Compound	Space group	Functional	Remark	Total magnetic moment [μB per formula unit]
LaGdCu2O2Se2	P4mm	r2SCAN	-	0.00
Mg5SbI4	I4/m	r2SCAN+rVV10	-	0.00
Mn6Co5Ga	Cmmm	r2SCAN	-	27.15
C5N3Cl3	Cmcm	r2SCAN+D4	-	0.00
Na3Cr2Co2O8	Pmmn	r2SCAN	-	0.00
ScCrN2	R-3m	PBE	-	0.00
TiRh2Fe	C2/m	PBEsol	another spin order may be lower	2.20
W3P	I-42m	r2SCAN	-	0.00
MgC4N6	Pnnm	r2SCAN+rVV10	-	0.00
NbMoSn2	I4/mmm	r2SCAN	-	0.00
FeCr2Te4	C2/m	optB88-vdW	-	6.21
AlPuO2(OH)4·2H2O	C2	r2SCAN+rVV10	the magnetic order is undecided	3.00
CdIn4P4Se	R3m	r2SCAN+rVV10	-	0.00
Mn3MoN4	P4/mmm	r2SCAN	-	0.00
strontium fluoroberyllate (SrBeF4)	I41/a	r2SCAN	-	0.00
Ca2Cu2HfS5	C2/m	r2SCAN+rVV10	-	0.00
NbFe6Ge6	P6/mmm	LDA (VWN)	other calculations of this phase find no net moment	7.64
Ba2GaFe3O8	P3	revTPSS	not the ground state; doubtful: the run may have ended in a false, metastable or unconverged electronic or spin state	11.00
NbFe2Rh3	P-3m1	r2SCAN	the magnetic order is undecided	0.00
CaHo3Ni4B16	I-4m2	PBEsol	4f moments left out	0.00
TiAu2	I4/mmm	r2SCAN0	in its own antiferromagnetic order	0.00
Na3LiCoTeO6	C2	r2SCAN+U	-	3.0
KYVO4	Pbcm	PBE+U	-	0.00
Ti3FeNi2	Cmmm	r2SCAN	-	0.00